Computed values

Crystal, Space group, Functional, Result
Ru₄Ni₅Pt, Amm2, r²SCAN, cell volume V (Z = 2) 244.7 Å³; volume per atom 12.23 Å³
wurtzite BP, -, LDA, cell volume V (4 atoms) 45.28 Å³